DFT results

| crystal | space group | case | functional | remark | result |
|---|---|---|---|---|---|
| Sr2TeI2 | P-3m1 | +1% biaxial strain in the (0001) plane | rVV10 | - | lowest ω_opt(Γ) (< 0 if imaginary) 45.31 cm-1 |
| RhInGa (50% Ga) | Pm-3m | configurationally random alloy | r²SCAN | The cell didn't keep the structure that is given, since it was strained by 4%, so its values are those of a distorted form | atomic volume 15.1 Å³ per atom |